DFT results

Sc₂(CN₂)₃ in C2/m by GGA-PBE → volume of the conventional unit cell (Z = 2) 305.4 Å³
TlLiHgTe₂ in I-4m2 by r²SCAN → conventional cell volume 303.6 Å³, number of formula units Z 2
Ti₃Si₂ in P4/mbm by r2SCAN+rVV10 → unit-cell volume (10 atoms) 150.5 Å³
InCr₃Ga₂O₉ in Cmcm by PBE+U → cell volume V (60 atoms) 675.0 Å³
Ag₂MgSiS₃Se in Cm by LDA → cell volume (16 atoms) 340.2 Å³
ScAlO₃ in I4/mcm by GGA-PBE → unit-cell volume 192.4 Å³, number of atoms in the cell 20
GaAlN2 in P3m1 by r²SCAN → unit cell volume (4 atoms) 43.67 Å³
HfIr₂In in P4/mmm by PET-OMat-S (machine-learned potential) → volume of the conventional unit cell 68.84 Å³, number of atoms in the cell 4